First-principles data

## Ti3InN (space group Pm-3m)
DFT (PBEsol) results
remark: doubtful: differences from other cells or methods may come from unequal k-meshes, smearings or other settings
αV/3 (300 K): 8.041 10⁻⁶/K
Grüneisen parameter at room temperature: 1.635
molar heat capacity at constant pressure and 300 K: 107.45 J/(mol K)
entropy S at T = 298.15 K: 125.55 J/(mol K)